First-principles data

Calculations on Be5Ti (P6/mmm) with DFT-HSE06 yield a cell volume V (Z = 1) of 55.62 Å³ and a volume per atom of 9.269 Å³.

With r²SCAN+rVV10, we obtain for Ge2Te (P21/m) a unit cell volume of 166.4 Å³ and a number of formula units Z of 2.

Calculations on gray tin (tin) with DFT-PBEsol yield a volume of the unit cell (8 atoms) of 277.5 Å³.

With PET-OMat-S (machine-learned potential), we obtain for Ir2Pb5 intermetallic (C2/c, no. 15) a volume of the unit cell of 706.6 Å³ and a number of atoms in the cell of 28.

Calculations on fluorite-type SnO2 (Fm-3m) with DFT-PBEsol yield a volume of the conventional unit cell (Z = 4) of 135.3 Å³.

Calculations on the potassium bismuth oxide K5BiO4 (Cm, no. 8) with DFT-r2SCAN yield a cell volume V of 456.6 Å³ and a number of formula units Z of 2.

With DFT-PBEsol, we obtain for Sn2SiGeO8 (P1) a volume of the unit cell of 217.2 Å³ and a number of formula units Z of 1.

Calculations on niobium with SCAN yield a unit cell volume (2 atoms) of 36.29 Å³.

With DFT-PBEsol, we obtain for the lead ruthenium hafnium oxide PbRu2HfO6 (P4/mmm, no. 123) a unit cell volume (Z = 1) of 115.3 Å³ and a volume per atom of 11.53 Å³.

With HISS, we obtain for SnSi4O9 (C2, no. 5) a cell volume of 309.1 Å³ and a number of formula units Z of 2.

Calculations on BaAu2SiTe4 (I222, no. 23) with DFT-PBEsol yield a cell volume of 498.3 Å³ and a number of atoms in the cell of 16.

Calculations on LiH6AsO6 (P3, no. 143) with r²SCAN+rVV10 yield a cell volume of 98.84 Å³ and a number of atoms in the cell of 14.

With DFT-PBE, we obtain for SrPbHfTiO6 (I-4) a unit cell volume (Z = 2) of 264.4 Å³.

Calculations on Ru2Cu (P-3m1) with PW91 yield a volume of the unit cell (3 atoms) of 40.65 Å³ and a volume per atom of 13.55 Å³.

With DFT-r2SCAN, we obtain for the calcium platinum tin oxide CaPtSn2O6 (Cmmm, no. 65) a volume of the unit cell (20 atoms) of 253.8 Å³.

With DFT-r2SCAN, we obtain for nickel(II) hydroxide (P41212, no. 92) a unit cell volume of 141.8 Å³, a number of atoms in the cell of 20 and a volume per atom of 7.090 Å³.